With PBE, we obtain for LuNbCo2Sb2 (space group I-42d, tetragonal) a mass density of 9.26 g cm⁻³ and an atomisation energy per atom of 5.01 eV atom⁻¹.